DFT results

[r2SCAN] AlTa₆C₃S₆ [C2/m, No. 12]: interband ε2 (0.5 eV) = 34, interband ε2 (0.75 eV) = 24, interband ε2 (1 eV) = 15, interband ε2 (1.25 eV) = 9.3, interband ε2 (1.5 eV) = 5.3, interband ε2 (2 eV) = 5.8
[r2SCAN] Y₂HfTaN₄ [P2/m, No. 10]: interband ε2 (0.5 eV) = 46, interband ε2 (0.75 eV) = 64, interband ε2 (1 eV) = 25, interband ε2 (1.25 eV) = 11, interband ε2 (1.5 eV) = 6.8, interband ε2 (2 eV) = 3.1